First-principles data

PET-OMat-S (machine-learned potential) gives SrScAgSSe₂ in Cmcm a unit-cell volume of 559.9 Å³ and a number of formula units Z of 4.
r2SCAN+rVV10 gives β-Ag2Te in P21/c a cell volume (12 atoms) of 269.9 Å³.
EAM (force field) predicts that Ta₂WCo in Fm3̄m has a conventional cell volume of 255.4 Å³ and a number of formula units Z of 4.
r2SCAN predicts that Sr₃Au₉Ge₂ in Pnnm has a unit-cell volume (Z = 2) of 605.9 Å³ and a volume per atom of 21.64 Å³.
PBEsol predicts that PdAsP in Cc has a volume of the unit cell (12 atoms) of 216.1 Å³ and a volume per atom of 18.01 Å³.
r2SCAN gives ordered MgZnZr₀.₅Ti₀.₅Ir in P4̄m2 a volume of the conventional unit cell of 127.7 Å³, a number of atoms in the cell of 8 and a volume per atom of 15.96 Å³.
r2SCAN+rVV10 gives BaTe3 in P-421m a cell volume (8 atoms) of 280.2 Å³.
r2SCAN gives Cu₂InAlS₃Te in P1 a cell volume V of 174.0 Å³ and a number of formula units Z of 1.
PBEsol gives alpha-titanium a unit cell volume (2 atoms) of 33.27 Å³.
PET-MAD-S 1.6 (machine-learned potential) predicts that SrAgBiSe₃ in P2₁/m has a unit cell volume of 331.5 Å³ and a number of formula units Z of 2.
CHGNet 0.3.0 (machine-learned potential) predicts that Rb3ErV2O8 in P-3m1 (remark: not the ground state) has a volume of the conventional unit cell (Z = 1) of 256.5 Å³.
PBE gives alpha-HAlO₂ a volume of the unit cell of 119.9 Å³ and a number of formula units Z of 4.
r2SCAN predicts that RbNiFeF₆ in F4̄3m has a unit cell volume of 499.3 Å³ and a number of formula units Z of 4.
rev-vdW-DF2 predicts that CrB-type nickel monoboride has a cell volume (Z = 4) of 64.04 Å³ and a volume per atom of 8.005 Å³.
r2SCAN+SOC gives Zr₂AlSi₂ in Immm a unit cell volume (Z = 2) of 171.7 Å³.
MACE-MPA-0 (machine-learned potential) gives ordered FeSbSe₀.₂₅S₀.₇₅ in P1 a unit cell volume of 203.6 Å³ and a number of atoms in the cell of 12.
PET-OMat-S (machine-learned potential) gives Ti₄GaC₂Bi in P6̄m2 a unit cell volume of 120.1 Å³ and a number of atoms in the cell of 8.
PBEsol gives RhCuAl2 in P4/mmm a volume of the conventional unit cell of 52.12 Å³ and a number of formula units Z of 1.
PBE predicts that CdCo3O4 in P3m1 (remark: not the ground state) has a unit cell volume (Z = 1) of 103.3 Å³.
PET-OMat-S (machine-learned potential) predicts that NiCuAg₂ in C2/m has a cell volume V (Z = 2) of 116.4 Å³.
MS0 predicts that TaNi in P4/mmm has a unit cell volume (2 atoms) of 27.46 Å³.
r2SCAN predicts that Zr₅Al₂SiN in C2/m has a cell volume of 646.2 Å³ and a number of atoms in the cell of 36.
r2SCAN predicts that SrAuP in P2₁3 has a unit cell volume (12 atoms) of 289.9 Å³.
r2SCAN-L predicts that magnesium silver antimonide (MgAgSb) in F4̄3m has a cell volume V (12 atoms) of 278.3 Å³.